First-principles data

Formula & Symmetry & Theory & Result \\
\hline
Cu$_2$CdGeTe$_3$Se & #8 & the study of doping limits (r2SCAN+rVV10, against HSE06's band edges) & n-type doping limit below the CBM 0.20 eV; p-type Fermi-level pinning energy above the valence-band maximum -0.17 eV \\
Cr4SnTe8 & R-3m & r2SCAN + SOC & orbital magnetic moment of tin with spins along c 0.001 μ_B \\